Simulation summary

Task: estimate the r2SCAN+rVV10 result for Ni3 Te2 (C2/m).
Answer: Im ε_inter at ħω = 3 eV 6.7 and Im ε_inter at ħω = 5 eV 7.3

Q: What does HSE06 give for Ca1 P2 (P21/m)?
A: The calculated bandgap is 0.00 eV.

Task: estimate the r2SCAN result for Au3 Pd2 Y1 (Imm2) (remark: metallic, and in good metals electrons carry most of the heat).
Answer: ratio of bulk modulus to shear modulus 2.98, v_l 3.89 km s⁻¹, transverse speed of sound 1.88 km s⁻¹, Debye-averaged speed of sound 2.11 km s⁻¹, T_D 238 K and minimum phonon thermal conductivity 0.61 W/m·K

Q: What does r2SCAN give for a (021)-oriented Al3 Ca2 Pt4 surface (Cmce)?
A: The E_surf is 1.35 J/m^2.

Task: estimate the r2SCAN result for Ga3AlP4 (P-43m).
Answer: rms deviation of aluminum atoms from their equilibrium positions along one axis at 0 K 5.0 pm, rms deviation of aluminum atoms from their equilibrium positions along one axis at 300 K 8.1 pm, rms deviation of phosphorus atoms from their equilibrium positions along one axis at 0 K 4.6 pm, rms deviation of phosphorus atoms from their equilibrium positions along one axis at 300 K 7.7 pm, rms deviation of gallium atoms from their equilibrium positions along one axis at 0 K 4.2 pm and rms deviation of gallium atoms from their equilibrium positions along one axis at 300 K 8.2 pm

Task: estimate the SevenNet-l3i5 (machine-learned potential) result for N1 P1 Se1 (P32).
Answer: ΔH_f 0.01 eV/atom

Q: What does r2SCAN give for the neutral Se_{W} defect in S3 Se1 V1 W1 (Imm2) (24-atom cell, from the pure elements) (remark: doubtful: it includes the strain energy of another functional's geometry)?
A: The formation energy E_f is 6.45 eV.

Task: estimate the r2SCAN+rVV10 result for Ca2 Cu2 Sr1 (Cmc21).
Answer: ΔH_f -0.05 eV/atom

Q: What does PET-OMAD-S (machine-learned potential) give for Ag1 Au2 Sn2 (P-3m1)?
A: The lowest optical-branch frequency at the BZ center (negative for an imaginary mode) is 27.79 cm-1.

Task: estimate the r2SCAN+rVV10 result for Cl5 In2 Pr1 (Pnma).
Answer: lattice vibrational free energy at 50 K 20 meV/atom, lattice vibrational free energy at 100 K 12 meV/atom, lattice vibrational free energy at 200 K -17 meV/atom, lattice vibrational free energy at 298 K -58 meV/atom, lattice vibrational free energy at 600 K -227 meV/atom and lattice vibrational free energy at 1000 K -511 meV/atom

Task: estimate the r2SCAN with HSE06 band edges result for the Mg_{Bi} defect in ε-Bi2O3 (Pccn) (in the growth that favours it most).
Answer: defect formation energy at the valence band maximum (q = +1) 1.94 eV, defect formation energy at the valence band maximum (q = 0) 2.42 eV and defect formation energy at the valence band maximum (q = -1) 3.14 eV

Q: What does r2SCAN with HSE06 band edges give for the V/GaSb(110) metal-semiconductor junction (remark: this method failed a lab check: a barrier's change between two contacts on one III–V crystal; this method failed a lab check: a barrier's change between two nitrides or other such compounds on Si or Ge)?
A: The Schottky barrier Φ_n is 0.16 eV and the Schottky barrier Φ_p is 0.37 eV.